DFT results

Calculations on AgCuSn8 (space group C222) with GGA-PBEsol yield a unit-cell volume (Z = 2) of 492.5 Å³ and a volume per atom of 24.63 Å³.